First-principles data

We ran r2SCAN meta-GGA on rhombohedral AlAu₄Cu₂Y (R3̄m, No. 166) and found that its plasma frequency ω_p is 5.84 eV, its √⟨v_F²⟩ is 7.79 ×10⁵ m/s, its product of electrical resistivity ρ and carrier mean free path λ is 12.0 ×10⁻¹⁶ Ω m², its ħω_p,min is 4.82 eV, its largest principal plasma frequency is 6.29 eV and its figure of merit ρλ along the optimal transport axis is 10.7 ×10⁻¹⁶ Ω m².
We ran r2SCAN meta-GGA on orthorhombic AlGa₂Y₆ (Immm, No. 71) and found that its bulk elastic modulus is 56 GPa.
When Ti4BeN2 (Cmcm) is calculated with r2SCAN meta-GGA, the shear modulus G is 142 GPa and the E is 343 GPa.
When orthorhombic MnTiTa (Imma, No. 74) is calculated with PBEsol+DMFT, the maximum long-time d-shell magnetic moment in the paramagnetic phase is 0.316 μB, the largest instantaneous d-shell magnetic moment is 2.025 μB and the quasi-particle mass in units of the bare band mass is 1.256.